First-principles data

Tl3TeF (space group Pm-3m) by r2SCAN+rVV10 → calculated band gap 0.3 eV
TlBa2FeO5 (space group Cmc21) by DFT-HSE06 → calculated band gap 2.7 eV
LiYNpS4 (space group Imma) by DFT-HSE06 → calculated band gap 2.6 eV
CrAsO4 (space group Pnma) by DFT-HSE06 → calculated band gap 3.9 eV
Bi2Te3 (space group R-3m), under an applied pressure of 3 GPa by WC → calculated band gap 0.0 eV [measured: Bi2Te3 (R-3m) at ambient pressure: band gap = 0.15 eV (0 K)]
RhNbO4 (space group I41md) by DFT-HSE06 → calculated band gap 2.5 eV
NiVTe5 (space group Cmcm) by DFT-HSE06 → calculated band gap 0.0 eV
YCoNiGe2 (space group I-4m2) by DFT-HSE06 → calculated band gap 0.0 eV
ZnSnAsP (space group I2_12_12_1) by GW (G0W0@r2SCAN) → calculated band gap 1.1 eV
ordered ZnTe0.2Se0.8 (space group I-4m2) by DD-RSH-CAM with spin-orbit coupling → calculated band gap 2.4 eV
FrK2H3 (space group P-3m1) by DFT-HSE06 → calculated band gap 3.3 eV
SnC2NH8I2Br (space group P1) by DFT-HSE06 → calculated band gap 1.3 eV
CsBH4 (space group F-43m) by HLE17 → calculated band gap 7.4 eV
FePd2O6 (space group P-31m) by r2SCAN+rVV10 → calculated band gap 0.2 eV
RbNaMg2P2 (space group P4mm) by DFT-HSE06 → calculated band gap 2.0 eV
Ac2C2I (space group C2/c) by optB86b-vdW → calculated band gap 0.0 eV